{"compound": "hexagonal SnGeTe2", "space_group": "P6_3mc", "method": "HSE06, on the structure from r2SCAN+rVV10", "electronic permittivity in HSE06": 22.07}